DFT results

- BaSr3SeTe3 (Amm2, orthorhombic), biaxially strained by -2% in the (010) plane: PET-OMAD-S (machine-learned potential) E(ε) − E(0) 9.105 meV/atom, average in-plane stress (tensile positive) -2.164 GPa
- K2ICl (R-3m, rhombohedral): r2SCAN+rVV10 average volume per atom 36.2 Å^3/atom
- Ga3P2As (I-4m2, tetragonal), biaxially strained by -1% in the (001) plane: r²SCAN wavenumber of the lowest-lying optical phonon at the Brillouin zone centre (negative if imaginary) 87.92 cm^-1
- CdZnO2 (P3m1, trigonal): r²SCAN ⟨ε∞⟩ 6.04
- Ba2IrCuCd4 (Amm2, orthorhombic): r²SCAN electronic density of states near the Fermi level (within about 0.2 eV) 0.503 states/eV per atom
- A-lanthanum oxide, pair made of germanium on the lanthanum site and nitrogen on the oxygen site (GeLa–NO): PBE0 metastable trap level Et − Ev (+4/+3) 1.92 eV
- Bi8Se3 (R-3m): r2SCAN+rVV10 calculated band gap 0.00 eV
- Ba2MnO4 (Pnma, orthorhombic), double counting: following, bands: pbesol, kelvin: 600: PBEsol+DMFT at 600 K magnetic-ion contribution to the states at the poorer edge of the DMFT gap (0 if there is no gap or a wide band sets it) 56 %, average long-lived magnetic moment of the Mn atoms from DMFT 2.83 Bohr magnetons
- Ti3Rh4Zn (P4/mmm, tetragonal): r²SCAN distance between the nearest titanium and rhodium atoms 2.64 Å, distance between the nearest rhodium and zinc atoms 2.66 Å
- CaY2Au2AgIn3 (Cm, monoclinic): HSE06 (remark: doubtful: it includes the strain energy of another functional's geometry) heat of formation -0.71 eV/atom
- chalcopyrite magnesium silicon nitride (I-42d, tetragonal): r²SCAN highest piezoelectric coupling k² for thickness-longitudinal vibration 2.4 %, maximum longitudinal piezoelectric coefficient d33 3.1 pC/N, maximum longitudinal piezoelectric constant e33 0.87 C/m2, highest e31,f of a substrate-clamped film 1.24 C/m2, maximum longitudinal piezoelectric voltage coefficient 38.3 mV m/N, (e31,f²/ε)_max 17.5 GPa
- BaCa6V4O17 (R-3m, rhombohedral), mobile holes (h⁺): HSE06 + spin-orbit coupling (remark: The holes are so heavy that they may hop rather than move in bands, which the calculation assumes) S (300 K, doping 1e+18 cm⁻³) 767 uV/K, S (300 K, doping 1e+19 cm⁻³) 569 uV/K, S (300 K, doping 1e+20 cm⁻³) 370 uV/K, S (300 K, doping 1e+21 cm⁻³) 164 uV/K